Within PBEsol ΔSCF, BaCa₄S₅ (C2/m, no. 12) (site: Ba) is found to have a Stokes shift of Ce³⁺ of 0.26 eV.